Simulation summary

formula	symmetry	system	theory	remark	result
ScBi<sub>2</sub>AsSe<sub>4</sub>Te<sub>2</sub>	Cm	-	r2SCAN+rVV10	doubtful: it includes the strain energy of another functional's geometry	mixing energy relative to ScAs<sub>3</sub>Se<sub>4</sub>Te<sub>2</sub> and ScBi<sub>3</sub>Se<sub>4</sub>Te<sub>2</sub> in the Cm structure 30.52 meV per atom
MgBe<sub>2</sub>Te<sub>3</sub>	Cc	-	r2SCAN+rVV10	-	phonon cut-off frequency ν<sub>max</sub> 488 cm-1; highest long-wavelength LO phonon frequency ω<sub>LO</sub> 470 cm-1; phonon band center 233 cm-1; first-moment Debye temperature 447 K; largest phonon band gap 105 cm-1; zero-point energy (ZPE) 43.3 meV per atom
Na3Pt9B5	Cmcm	-	r2SCAN meta-GGA	-	Bader partial charge averaged over Na sites 0.83 e; Bader partial charge averaged over Pt sites -0.49 e; Bader partial charge averaged over B sites 0.38 e
monoclinic Sr<sub>2</sub>ScSbO<sub>6</sub>	-	electrons as charge carriers	r2SCAN + SOC	-	Seebeck coefficient α for a doping density of 1e+18/cm³ at 300 K -487 μV K⁻¹; Seebeck coefficient α for a doping density of 1e+19/cm³ at 300 K -297 μV K⁻¹; Seebeck coefficient α for a doping density of 1e+20/cm³ at 300 K -144 μV K⁻¹; Seebeck coefficient α for a doping density of 1e+21/cm³ at 300 K -42 μV K⁻¹
weberite-type La<sub>3</sub>TaO<sub>7</sub>	-	electrons as charge carriers	r2SCAN + SOC	-	Seebeck coefficient α for a doping density of 1e+18/cm³ at 600 K -705 μV K⁻¹; Seebeck coefficient α for a doping density of 1e+19/cm³ at 600 K -506 μV K⁻¹; Seebeck coefficient α for a doping density of 1e+20/cm³ at 600 K -309 μV K⁻¹; Seebeck coefficient α for a doping density of 1e+21/cm³ at 600 K -116 μV K⁻¹
Rb₂KVI₆	R3̄, #148	-	HSE06 hybrid DFT	-	calculated E<sub>g</sub> 1.99 eV
Ta<sub>2</sub>FeCoIr<sub>2</sub>Zn<sub>2</sub>	P-4m2	-	r2SCAN meta-GGA	-	EFG asymmetry (Ta) 0.86; V<sub>zz</sub>(Fe) 0.87 ×10²¹ V/m²; EFG asymmetry (Fe) 0.93
AlGaSb<sub>2</sub> (110) covered by Zr<sub>3</sub>Cu<sub>4</sub>Si<sub>2</sub>	-	-	r2SCAN meta-GGA	-	interface energy 0.86 J m-2
CdCu<sub>4</sub>	I4/m	-	r2SCAN meta-GGA	-	DOS within ~0.2 eV of E<sub>F</sub> 0.276 states/eV per atom
SrMn<sub>3</sub>O<sub>4</sub>	P6<sub>3</sub>mc	-	r2SCAN+U	-	shear modulus 18 GPa; E-modulus 50 GPa
Mg<sub>2</sub>HgSe<sub>3</sub>	Cc	(010) surface plane, t<sub>film</sub> = 12.7 Å	rev-vdW-DF2	-	surface electron affinity (EA) 4.57 eV
CuAlTe2	I-42d	-	r2SCAN meta-GGA	-	lowest Γ-point phonon frequency excluding acoustic modes (imaginary reported as negative) 61.20 cm-1